DFT results

- Cu(AsF6)F in Imma: r2SCAN average volume of copper atoms by Bader partitioning 8.9 Å3, average volume of arsenic atoms by Bader partitioning 5.1 Å3, average volume of fluorine atoms by Bader partitioning 14.4 Å3
- MgAlIn2 in I-4m2, -1.5% biaxial strain in the (001) plane: r2SCAN unit cell dimension a 4.302 Å, c-axis lattice parameter 9.371 Å, volumetric mass density 5.380 g/cm³, ⟨d_NN⟩ 3.042 Å, shortest Mg–X distance (X in the first shell) 3.042 Å, longest Mg bond length in the first coordination shell 3.180 Å
- La3Co2Ni4 in C2/m, substitutional Y on the La site (site 2 of 2), sublattice concentration 1/9: GAM (remark: doubtful: it includes the strain energy of another functional's geometry) substitutional energy -0.09 eV
- Zr3In in P63/mmc: WC (remark: doubtful: the average over energy may be far from the value at the Fermi level itself, and can even change the other way) average DOS within approximately ±0.4 eV of the Fermi level 0.972 states/eV per atom
- ordered HgGe0.5Si0.5As2 in I-4, substitutional Al on the Ge site, Δμ at the growth limit of lowest defect ΔH_f: r²SCAN+rVV10 with HSE06 band edges charge-state 0 formation energy (E_F at the VB maximum) 0.37 eV, charge-state -1 formation energy (E_F at the VB maximum) 0.41 eV
- LaPd6Zn in P4/mmm: r2SCAN d_NN(Pd–Pd) 2.70 Å, d_NN(Pd–Zn) 2.70 Å, d_NN(La–Pd) 2.95 Å
- Pt2SbTe in R3m: r²SCAN+rVV10 shear modulus of elasticity 21.3 GPa, elastic modulus (E) 58.1 GPa, Poisson ratio (ν) 0.37, volumetric mass density 11.8 g/cm³, inverse volume compressibility 70.7 GPa, universal anisotropy index A^U 0.50
- TlMnTeO6 in P312: r2SCAN R(450 nm) 23 %, R(550 nm) 15 %, R(633 nm) 23 %, R(650 nm) 23 %
- Rb4ThMo4O16 in C2/c: r2SCAN Th-site V_zz -36.7 ×10²¹ V/m², asymmetry parameter of the electric field gradient at Th 0.48, absolute value of the nuclear quadrupole coupling constant of thorium 2763 MHz, highest NQR transition frequency for Th 796 MHz
- MnCr2Se6 in C2/m: r²SCAN+rVV10 formation energy per atom -0.68 eV/atom
- TiGe2/InAlAs2(110): r²SCAN with HSE06 band edges (remark: this method failed a lab check: a barrier's change between two contacts on one III–V crystal; this method failed a lab check: a barrier's change between two nitrides or other such compounds on Si or Ge) Schottky barrier Φ_n 0.55 eV, Schottky barrier Φ_p 0.81 eV
- RbAuPaTe3 in Cmcm: r²SCAN+rVV10 Rb-site V_zz 0.59 ×10²¹ V/m², asymmetry parameter of the electric field gradient at Rb 0.90, absolute value of the nuclear quadrupole coupling constant of rubidium 1.89 MHz, highest NQR transition frequency for Rb 1.07 MHz